DFT results

We ran r2SCAN meta-GGA on NiAu6Zn5 in Immm and found that its volume of the conventional unit cell (24 atoms) is 366.7 Å³.